First-principles data

Task: estimate the DFT-r2SCAN result for SrCaMgH6 (No. 156).
Answer: unit cell volume 101.2 Å³, number of atoms in the cell 9 and volume per atom 11.24 Å³

Task: estimate the PET-MAD-S 1.6 (machine-learned potential) result for GeSSe (Cc).
Answer: unit cell volume (Z = 4) 314.7 Å³

Task: estimate the MACE-MPA-0 (machine-learned potential) result for ordered Mo0.5W0.5RuNi2Si5 (No. 5).
Answer: unit cell volume 518.9 Å³, number of atoms in the cell 36 and volume per atom 14.41 Å³

Q: What does DFT-PBEsol give for Cr3Ge (Pm-3m)?
A: The cell volume is 47.29 Å³, the number of atoms in the cell is 4 and the volume per atom is 11.82 Å³.

Task: estimate the DFT-HSE06 result for Ti2GeN (No. 166).
Answer: cell volume V (hexagonal axes) 153.6 Å³ and number of atoms in the cell 12

Q: What does DFT-r2SCAN give for NdPdSb2 (No. 129)?
A: The unit cell volume (8 atoms) is 199.6 Å³.

Task: estimate the DFT-PBE result for YCr6Ge5Si (No. 63).
Answer: unit cell volume (Z = 4) 741.0 Å³

Task: estimate the DFT-r2SCAN result for TiRh3In2 (No. 123).
Answer: unit cell volume 95.74 Å³ and number of formula units Z 1

Q: What does DFT-HSE06 give for Ca2AuMg (No. 123)?
A: The cell volume V (Z = 1) is 107.8 Å³.

Q: What does DFT (LDA) give for Pb4TeS3 (Pm-3m)?
A: The volume of the unit cell is 212.1 Å³, the number of formula units Z is 1 and the volume per atom is 26.51 Å³.

Task: estimate the optB86b-vdW result for brizziite (NaSbO3).
Answer: conventional cell volume (hexagonal axes) 396.6 Å³, number of formula units Z 6 and volume per atom 13.22 Å³

Q: What does r2SCAN+rVV10 give for Nb2Sn3C (No. 164)?
A: The unit cell volume (6 atoms) is 117.2 Å³ and the volume per atom is 19.53 Å³.

Q: What does DFT-r2SCAN give for HfZrC (No. 160)?
A: The volume of the unit cell (hexagonal axes, 9 atoms) is 151.4 Å³.

Task: estimate the DFT-r2SCAN result for PbHgS2 (No. 122).
Answer: cell volume V (Z = 4) 432.2 Å³

Q: What does PET-OMAD-S (machine-learned potential) give for MgY2Ag (No. 46) (remark: doubtful: it relaxed to a cell whose proportions differ from the given one's by over 8%)?
A: The cell volume is 787.1 Å³ and the number of atoms in the cell is 32.

Q: What does r2SCAN+D3(BJ) give for KNa4CuO2Se (No. 123)?
A: The cell volume V (9 atoms) is 181.9 Å³.

Task: estimate the DFT-PBE result for Sc3RhCo2Sn3 (No. 189).
Answer: cell volume (Z = 1) 164.4 Å³ and volume per atom 18.27 Å³

Task: estimate the DFT-HSE06 result for Sc4CoPd2Zn (No. 166).
Answer: cell volume V (hexagonal axes, 24 atoms) 419.7 Å³ and volume per atom 17.49 Å³

Q: What does DFT-HSE06 give for HfNbSn (No. 107)?
A: The volume of the unit cell (Z = 2) is 121.3 Å³.

Task: estimate the DFT-PBE result for BaTm2NiO5 (Immm).
Answer: unit cell volume 241.9 Å³ and number of formula units Z 2

Q: What does PBEsol+D3 give for CaCuP (No. 194)?
A: The unit cell volume (6 atoms) is 104.0 Å³ and the volume per atom is 17.34 Å³.

Task: estimate the MACE-MPA-0 (machine-learned potential) result for TaNb2WCo8 (P3m1).
Answer: cell volume V 151.8 Å³ and number of formula units Z 1

Task: estimate the DFT-r2SCAN result for KCePd6Se8 (Pm-3).
Answer: conventional cell volume 349.3 Å³, number of formula units Z 1 and volume per atom 21.83 Å³

Q: What does r2SCAN+rVV10 give for Li3Au2I5 (No. 21)?
A: The conventional cell volume (40 atoms) is 1340 Å³.